Simulation summary

Formula  Space group  Method  Result
Na2PuO3  C2/c  r²SCAN  distance between the nearest plutonium and oxygen atoms 2.23 Å; distance between the nearest sodium and oxygen atoms 2.38 Å
Sr2PdAg3Sn4  P-4m2  r²SCAN  distance between the nearest silver and tin atoms 2.71 Å; distance between the nearest palladium and tin atoms 2.71 Å; distance between the nearest strontium and tin atoms 3.58 Å
C10H12ClCuNO4  P-1  r²SCAN+rVV10  distance between the nearest hydrogen and carbon atoms 1.08 Å; distance between the nearest carbon and oxygen atoms 1.26 Å; distance between the nearest nitrogen and carbon atoms 1.34 Å; distance between the nearest carbon and chlorine atoms 1.81 Å; distance between the nearest copper and oxygen atoms 1.96 Å
MnCu8Zn6  R-3  r²SCAN  Cu–Cu nearest-neighbor distance 2.45 Å; distance between the nearest copper and zinc atoms 2.46 Å; distance between the nearest manganese and copper atoms 2.59 Å
MgPd6Si4  P-6m2  r²SCAN  distance between the nearest palladium and silicon atoms 2.40 Å; distance between the nearest magnesium and silicon atoms 2.95 Å
(H3O)BF4  P-1  r²SCAN+rVV10  distance between the nearest hydrogen and oxygen atoms 0.99 Å; distance between the nearest boron and fluorine atoms 1.37 Å
Ba4IrSn  C2/c  r²SCAN  distance between the nearest barium and iridium atoms 3.19 Å; distance between the nearest barium and tin atoms 3.56 Å
C5H6NO7V3  P2_1  r²SCAN+rVV10  distance between the nearest nitrogen and hydrogen atoms 1.04 Å; distance between the nearest hydrogen and carbon atoms 1.08 Å; distance between the nearest vanadium and oxygen atoms 1.60 Å; distance between the nearest hydrogen and oxygen atoms 1.69 Å
Ba2Au3Ga4Sn  P-4m2  r²SCAN  distance between the nearest gold and gallium atoms 2.63 Å; distance between the nearest gallium and tin atoms 2.80 Å; distance between the nearest barium and gallium atoms 3.49 Å
Mg8Rh2Ir  C2/m  r²SCAN  distance between the nearest magnesium and rhodium atoms 2.64 Å; distance between the nearest magnesium and iridium atoms 2.72 Å; Mg–Mg nearest-neighbor distance 2.78 Å
SrLa2Au  P4mm  r²SCAN  distance between the nearest lanthanum and gold atoms 3.17 Å; distance between the nearest strontium and gold atoms 3.38 Å; La–La nearest-neighbor distance 3.74 Å
ScPdSn2  P4/mmm  r²SCAN  distance between the nearest palladium and tin atoms 3.02 Å; distance between the nearest scandium and tin atoms 3.02 Å
Zr3Au2Zn  P4/mmm  r²SCAN  distance between the nearest zirconium and gold atoms 2.89 Å; distance between the nearest zirconium and zinc atoms 2.90 Å
RhPt3  Pmmm  r²SCAN  Pt–Pt nearest-neighbor distance 2.72 Å; distance between the nearest rhodium and platinum atoms 2.76 Å
C24H12N2S2  P-1  r²SCAN+rVV10  distance between the nearest carbon and hydrogen atoms 1.08 Å; distance between the nearest carbon and nitrogen atoms 1.16 Å; C–C nearest-neighbor distance 1.37 Å; distance between the nearest carbon and sulfur atoms 1.69 Å
La2Pt8Ge  Amm2  r²SCAN  distance between the nearest platinum and germanium atoms 2.33 Å; Pt–Pt nearest-neighbor distance 2.66 Å; distance between the nearest lanthanum and platinum atoms 3.05 Å